{"formula": "BaSrSc2S6", "sg": "Cm", "xc": "optB88-vdW", "conventional cell volume [Å³]": 512.2, "number of formula units Z": 2}
{"formula": "Co2AlSi2", "sg": "Cmcm", "xc": "r2SCAN meta-GGA", "conventional cell volume [Å³]": 241.6, "number of formula units Z": 4, "volume per atom [Å³]": 12.08}
{"formula": "ZrTi3Si4", "sg": "Pm", "xc": "PET-MAD-S 1.6 (machine-learned potential)", "conventional cell volume [Å³]": 124.7, "number of formula units Z": 1, "volume per atom [Å³]": 15.58}
{"formula": "MgZnGa4O8", "sg": "F-43m", "xc": "DFT (PBEsol)", "conventional cell volume [Å³]": 583.0, "number of formula units Z": 4}
{"formula": "D03 Fe3Co", "sg": "Fm-3m", "xc": "r2SCAN meta-GGA", "conventional cell volume (Z = 4) [Å³]": 182.9}
{"formula": "RaSr2SeBr4", "sg": "I4/mcm", "xc": "r2SCAN+rVV10", "conventional cell volume (Z = 4) [Å³]": 992.0}
{"formula": "ScSb3S3Te3", "sg": "Pm", "xc": "rev-vdW-DF2", "conventional cell volume (Z = 1) [Å³]": 286.4}
{"formula": "GaOSe", "sg": "P21", "xc": "r2SCAN+rVV10", "conventional cell volume (12 atoms) [Å³]": 249.1}
{"formula": "Pr3Ga5O12", "sg": "Pmc21", "xc": "r2SCAN meta-GGA", "conventional cell volume [Å³]": 452.8, "number of atoms in the cell": 40, "volume per atom [Å³]": 11.32}
{"formula": "A15 Nb3Si", "sg": "Pm-3n", "xc": "r2SCAN meta-GGA", "conventional cell volume [Å³]": 132.5, "number of formula units Z": 2}
{"formula": "Pb2SnSTeSe", "sg": "C2", "xc": "DFT (PBEsol)", "remark": "doubtful: it relaxed to a cell whose proportions differ from the given one's by over 8%", "conventional cell volume [Å³]": 341.4, "number of formula units Z": 2}
{"formula": "Ga4N2AsSb", "sg": "Pmm2", "xc": "BEEF-vdW", "conventional cell volume [Å³]": 156.7, "number of atoms in the cell": 8}
{"formula": "SrAgAuGe", "sg": "Imm2", "xc": "r2SCAN meta-GGA", "conventional cell volume [Å³]": 3525, "number of atoms in the cell": 160}
{"formula": "Fe5Ni2", "sg": "I4/mmm", "xc": "r2SCAN meta-GGA", "conventional cell volume [Å³]": 161.3, "number of formula units Z": 2}
{"formula": "FePdAl2", "sg": "P4/mmm", "xc": "r2SCAN meta-GGA", "conventional cell volume (Z = 1) [Å³]": 51.96, "volume per atom [Å³]": 12.99}
{"formula": "indium gallium zinc oxide (ZnInGaO4)", "sg": "P2/m", "xc": "r2SCAN meta-GGA", "conventional cell volume (Z = 2) [Å³]": 163.1}
{"formula": "Hf5Ru4Co", "sg": "P4/mmm", "xc": "r2SCAN+rVV10", "conventional cell volume (10 atoms) [Å³]": 164.0, "volume per atom [Å³]": 16.40}
{"formula": "BaTaO3", "sg": "Pm-3m", "xc": "r2SCAN meta-GGA", "conventional cell volume [Å³]": 68.50, "number of atoms in the cell": 5}
{"formula": "C17H23", "sg": "P-3", "xc": "r2SCAN+rVV10", "conventional cell volume (Z = 2) [Å³]": 676.0}
{"formula": "ZnPbP2", "sg": "I-42d", "xc": "DFT (PBEsol)", "conventional cell volume [Å³]": 375.9, "number of atoms in the cell": 16}
{"formula": "MgSbAs", "sg": "Cmc21", "xc": "DFT (PBEsol)", "conventional cell volume (36 atoms) [Å³]": 886.0}
{"formula": "RbAmS2", "sg": "P63/mmc", "xc": "r2SCAN+rVV10", "conventional cell volume (8 atoms) [Å³]": 225.8, "volume per atom [Å³]": 28.23}
{"formula": "CaLa2Zn3", "sg": "P4/mmm", "xc": "DFT-LDA", "conventional cell volume [Å³]": 144.9, "number of formula units Z": 1}
{"formula": "TlGaCl6", "sg": "R-3", "xc": "PET-MAD-S 1.6 (machine-learned potential)", "conventional cell volume (hexagonal axes, Z = 3) [Å³]": 563.1}